Computed values

1. Ag$_{3}$O$_{4}$ (P2$_{1}$/c, No. 14), (010) surface, 9.2-Å-thick slab: LDA near-Fermi-level density of states (DOS, window half-width ≈ 0.2 eV) 0.599 states/eV per atom
2. Ta$_{2}$WSiC$_{4}$ (P3m1, No. 156): MS-PBEl near-Fermi-level density of states (DOS, window half-width ≈ 0.2 eV) 0.468 states/eV per atom
3. Ge3C (P-3m1): GFN1-xTB (tight binding) near-Fermi-level density of states (DOS, window half-width ≈ 0.2 eV) 0.141 states/eV per atom, G$_{H}$ 32.15 GPa, VRH-averaged elastic modulus E 86.70 GPa, elastic constant C$_{11}$ 132.1 GPa, elastic constant C$_{12}$ 85.70 GPa, elastic constant C$_{13}$ 56.42 GPa
4. InGaAsSb (R3m, No. 160): WC near-Fermi-level density of states (DOS, window half-width ≈ 0.2 eV) 0.111 states/eV per atom